Simulation summary

MnVO(PO4) in C2/c by r2SCAN+U (remark: the magnetic order is undecided) => total spin moment per formula unit 7.00 μB
FeIr$_{2}$Ge in Fm-3m by optB88-vdW+SOC (remark: another spin order may be lower) => total spin moment 3.54 μB/formula unit